First-principles data

C2H10N2O12S4Zn3 (#15) was studied in r²SCAN+rVV10, where its Cv (T = 50 K) equals 102 J/(mol K), its Cv (T = 100 K) equals 211 J/(mol K), its Cv (T = 200 K) equals 340 J/(mol K), its Cv (T = 298 K) equals 429 J/(mol K), its Cv (T = 600 K) equals 594 J/(mol K) and its Cv (T = 1000 K) equals 693 J/(mol K).
Sc2Ni2O7 (#227) was studied in r²SCAN+U, where its Cv (T = 50 K) equals 12 J/(mol K), its Cv (T = 100 K) equals 55 J/(mol K), its Cv (T = 200 K) equals 141 J/(mol K), its Cv (T = 298 K) equals 192 J/(mol K), its Cv (T = 600 K) equals 249 J/(mol K) and its Cv (T = 1000 K) equals 265 J/(mol K).
NaAgN2O4 (#43) was studied in r2SCAN, where its Cv (T = 50 K) equals 53.6 J/(mol K), its Cv (T = 100 K) equals 99.2 J/(mol K), its Cv (T = 200 K) equals 133.6 J/(mol K), its Cv (T = 298 K) equals 148.0 J/(mol K), its Cv (T = 600 K) equals 174.4 J/(mol K) and its Cv (T = 1000 K) equals 188.0 J/(mol K).
ScGe3 (#63) was studied in r2SCAN, where its Cv (T = 50 K) equals 27.6 J/(mol K), its Cv (T = 100 K) equals 64.8 J/(mol K), its Cv (T = 200 K) equals 88.4 J/(mol K), its Cv (T = 298 K) equals 94.4 J/(mol K), its Cv (T = 600 K) equals 98.4 J/(mol K) and its Cv (T = 1000 K) equals 99.2 J/(mol K).